First-principles data

1. GaP: DFT-r2SCAN volume of the conventional unit cell 162.3 Å³, number of formula units Z 4, volume per atom 20.29 Å³
2. EuO (Fm-3m): optB88-vdW volume of the conventional unit cell (Z = 4) 128.1 Å³, volume per atom 16.01 Å³
3. VWO2 (R-3m): SevenNet-l3i5 (machine-learned potential) volume of the conventional unit cell (hexagonal axes) 125.5 Å³, number of atoms in the cell 12
4. tavorite LiFe(SO4)F (P-1): r2SCAN+U volume of the conventional unit cell (16 atoms) 182.9 Å³, volume per atom 11.43 Å³
5. AgAl (Pmmn): RPBE volume of the conventional unit cell 69.36 Å³, number of formula units Z 2
6. ordered Na0.5Li0.5SbSe2 (Cm): DFT-PBEsol volume of the conventional unit cell 388.7 Å³, number of atoms in the cell 16
7. NiPd (C2/m): MEAM (force field) volume of the conventional unit cell 104.6 Å³, number of atoms in the cell 8, volume per atom 13.08 Å³
8. Ca2WInO6 (Fm-3m): DFT-r2SCAN volume of the conventional unit cell 524.9 Å³, number of atoms in the cell 40
9. S2ScSr (R-3m): PET-OMAD-S (machine-learned potential) volume of the conventional unit cell (hexagonal axes) 250.3 Å³, number of atoms in the cell 12
10. Na2Se3 (Cmc21): DFT-PBEsol volume of the conventional unit cell 473.2 Å³, number of formula units Z 4
11. F6InLi2Na (R3): SevenNet-0 (machine-learned potential) volume of the conventional unit cell (hexagonal axes) 372.2 Å³, number of formula units Z 3
12. BaMnO2Se (Cmcm): DFT-r2SCAN volume of the conventional unit cell (Z = 4) 413.2 Å³, volume per atom 20.66 Å³
13. Rh4VW (P2/m): DFT-PBEsol (remark: doubtful: it relaxed to a cell whose proportions differ from the given one's by over 8%) volume of the conventional unit cell 82.74 Å³, number of atoms in the cell 6
14. Na2O4W (Fd-3m): MACE-MPA-0 (machine-learned potential) volume of the conventional unit cell 800.5 Å³, number of formula units Z 8
15. Cd5S3Se2 (Cm): PET-MAD-S 1.6 (machine-learned potential) volume of the conventional unit cell (20 atoms) 533.4 Å³
16. Al2LaLiPt2 (P-3m1): SCAN+rVV10 volume of the conventional unit cell (Z = 1) 110.2 Å³